- Cs2U2Te5 (Cmce): r²SCAN+rVV10 E_f -1.16 eV per atom
- K4Ru2OCl10 (I4/mmm, No. 139): r²SCAN+rVV10 E_f -1.61 eV per atom
- Zr2TiNi2Pd2As4 (Pm, No. 6): r²SCAN with spin–orbit coupling (remark: The undoped crystal's own electrons and holes change the coefficient by 10 μV/K or more up to 10²⁰ per cm³ at 300 K, up to 10²¹ at 600 K and up to 10²¹ at 900 K, and the second set's often at heavier doping and lower temperature too. Those values, of which some even have their sign reversed, hang on the overlap, and on giving electrons and holes the same relaxation time. r2SCAN can close a real gap. HSE06 gives these bands no gap) undoped electrical conductivity over relaxation time along the third principal axis at 300 K 7.6 ×10¹⁸ per Ω m s, undoped electrical conductivity over relaxation time along the third principal axis at 600 K 11 ×10¹⁸ per Ω m s, undoped electrical conductivity over relaxation time along the third principal axis at 900 K 13 ×10¹⁸ per Ω m s
- GeTeSe (P21/m): r²SCAN+rVV10 single-crystal elastic constant C44 35.3 GPa, single-crystal elastic constant C55 13.0 GPa, single-crystal elastic constant C66 29.6 GPa, single-crystal elastic constant C15 4.9 GPa, single-crystal elastic constant C25 1.5 GPa, single-crystal elastic constant C35 -1.6 GPa